Simulation summary

## Ba6Sr3In (P21/m)
DFT-r2SCAN results
PDOS(E_F) of barium 5d orbitals per eV per atom of Ba: 0.66
PDOS(E_F) of strontium 4d orbitals per eV per atom of Sr: 0.45
PDOS(E_F) of indium 5s orbitals per eV per atom of In: 0.029
PDOS(E_F) of indium 5p orbitals per eV per atom of In: 0.70

## hexagonal CuInZr (P63mc)
DFT-r2SCAN results
PDOS(E_F) of zirconium 4d orbitals per eV per atom of Zr: 0.54
PDOS(E_F) of copper 3d orbitals per eV per atom of Cu: 0.076
PDOS(E_F) of indium 5s orbitals per eV per atom of In: 0.002
PDOS(E_F) of indium 5p orbitals per eV per atom of In: 0.13

## ZrPd7 (I4/mmm)
DFT-r2SCAN results
PDOS(E_F) of zirconium 4d orbitals per eV per atom of Zr: 0.24
PDOS(E_F) of palladium 4d orbitals per eV per atom of Pd: 0.67

## monoclinic Ag2In4Zr3 (C2/m)
DFT-r2SCAN results
PDOS(E_F) of zirconium 4d orbitals per eV per atom of Zr: 0.88
PDOS(E_F) of silver 4d orbitals per eV per atom of Ag: 0.063
PDOS(E_F) of indium 5s orbitals per eV per atom of In: 0.011
PDOS(E_F) of indium 5p orbitals per eV per atom of In: 0.17